First-principles data

MACE-MPA-0 (machine-learned potential) gives cubic Zn3HgTe4 (P-43m, No. 215) a cell volume of 252.3 Å³ and a number of atoms in the cell of 8.